Calculated properties

Task: estimate the r2SCAN+rVV10 result for Ga3AsP2 (#9).
Answer: unit cell volume 500.2 Å³, number of atoms in the cell 24 and volume per atom 20.84 Å³

Task: estimate the HSE06 result for ZnMg3STeSe2 (#38).
Answer: unit cell volume (16 atoms) 418.9 Å³